First-principles data

DFT-PBEsol gives tetragonal AlIn₂NSb₂ in I4̄m2 a unit cell volume of 303.2 Å³ and a number of atoms in the cell of 12.
r²SCAN+rVV10 predicts that rhombohedral CrRbTe₂ in R3m has a unit cell volume (hexagonal axes, 12 atoms) of 366.5 Å³.
DFT (r2SCAN) predicts that orthorhombic ScSiH in Cmcm has a unit cell volume (12 atoms) of 149.3 Å³ and a volume per atom of 12.44 Å³.
PET-OMAD-S (machine-learned potential) gives B2 InRh a unit cell volume of 32.41 Å³, a number of atoms in the cell of 2 and a volume per atom of 16.21 Å³.
PET-OMat-S (machine-learned potential) gives monoclinic Ge₅Si in P2₁ a unit cell volume (Z = 2) of 252.1 Å³ and a volume per atom of 21.00 Å³.
rev-vdW-DF2 predicts that rhombohedral SnInAg₂Sb₂ in R3m has a unit cell volume (hexagonal axes, 18 atoms) of 483.4 Å³.
PET-OMAD-S (machine-learned potential) gives tetragonal Ta₃ZrSi₄C₈ in I4̄m2 a unit cell volume (Z = 2) of 397.4 Å³.
DFT (r2SCAN) predicts that orthorhombic Bi₃Cs₄O₂F₁₅ in Pmm2 has a unit cell volume of 630.2 Å³ and a number of formula units Z of 1.
DFT-PBEsol gives vacancy-ordered double perovskite WRb₂Cl₆ a unit cell volume (36 atoms) of 953.7 Å³.
PET-MAD-S 1.6 (machine-learned potential) predicts that monoclinic Ga₂Ca₃Ge₄ in C2/m has a unit cell volume (18 atoms) of 399.2 Å³.
vdW-DF2 predicts that orthorhombic Cu₃LaBa₂O₇ in Pmmm has a unit cell volume of 198.8 Å³ and a number of atoms in the cell of 13.
DFT (r2SCAN) predicts that SrMg2Cu2 in C2/m has a unit cell volume of 229.9 Å³ and a number of formula units Z of 2.
HSE12s predicts that orthorhombic GaAlZr₆Se₂ in Amm2 has a unit cell volume of 422.4 Å³, a number of atoms in the cell of 20 and a volume per atom of 21.12 Å³.
DFT (r2SCAN) gives orthorhombic TaMgBaN₃ in Cmcm a unit cell volume of 351.8 Å³ and a number of formula units Z of 4.
hybrid DFT (HSE06) predicts that monoclinic PdRbCsSe₂ in C2/m has a unit cell volume (Z = 4) of 628.4 Å³.
DFT (r2SCAN) predicts that trigonal Sn₃Ag₂ in P3̄m1 has a unit cell volume of 122.3 Å³ and a number of formula units Z of 1.
revPBE+D3(BJ) gives cubic BiRb₃ a unit cell volume of 738.0 Å³ and a number of formula units Z of 4.
MACE-MPA-0 (machine-learned potential) predicts that rhombohedral perovskite NbKO₃ has a unit cell volume (hexagonal axes) of 205.8 Å³ and a number of formula units Z of 3.
rev-vdW-DF2 gives Ca3In2Sn in Cmmm a unit cell volume (Z = 2) of 341.3 Å³ and a volume per atom of 28.44 Å³.
DFT-PBEsol predicts that NbSbO4 in Pna21 has a unit cell volume (Z = 4) of 322.6 Å³.
DFT-PBEsol gives K2Na2Ag2SbBi in Pm a unit cell volume (8 atoms) of 242.3 Å³ and a volume per atom of 30.29 Å³.
SevenNet-l3i5 (machine-learned potential) predicts that orthorhombic SnHfAl₂Cu₂O₈ in Imm2 has a unit cell volume of 318.7 Å³ and a number of formula units Z of 2.
DFT-PBE predicts that Fe3Si in Fm-3m has a unit cell volume (Z = 4) of 175.8 Å³.
DFT (r2SCAN) predicts that cubic Cu₃Nd₃Sb₄ in I4̄3d has a unit cell volume (Z = 4) of 926.4 Å³.
SevenNet-0 (machine-learned potential) gives tetragonal Co₄WMoTi₆ in I4/mmm a unit cell volume of 339.0 Å³ and a number of formula units Z of 2.
DFT-PBE predicts that orthorhombic InScN₂ in Pna2₁ has a unit cell volume of 243.4 Å³ and a number of formula units Z of 4.
DFT-PBEsol gives trigonal GaIn₂N₃ in P3̄m1 a unit cell volume (6 atoms) of 68.72 Å³.
r²SCAN+rVV10 gives rhombohedral ZnGeSe₂ in R3m a unit cell volume (hexagonal axes) of 284.1 Å³, a number of formula units Z of 3 and a volume per atom of 23.67 Å³.
DFT (r2SCAN) predicts that cubic BePt₃ in Pm3̄m has a unit cell volume (Z = 1) of 55.48 Å³.
DFT (r2SCAN) predicts that trigonal TcCo₂O₆ in P3̄1m has a unit cell volume of 81.27 Å³ and a number of formula units Z of 1.
DFT (r2SCAN) predicts that orthorhombic InCl in Cmcm has a unit cell volume of 236.1 Å³, a number of formula units Z of 4 and a volume per atom of 29.51 Å³.
SevenNet-0 (machine-learned potential) gives rhombohedral SnScO₂ in R3̄m a unit cell volume (hexagonal axes, Z = 3) of 185.0 Å³ and a volume per atom of 15.41 Å³.